DFT results

crystal; symmetry; functional; unit cell volume (Z = 8) [Å³]
Na2TiO3; C2/c; r2SCAN+rVV10; 517.4